Compound & Functional & Interfacial energy γ [J/m^2] \\
\hline
Zr$_2$Ni–3C-SiC (110) interface & r2SCAN & 1.31 \\
TaRh$_3$–InAs (110) interface & r2SCAN & 1.06 \\
Ta2Si on InAs(110) & r2SCAN & 1.51 \\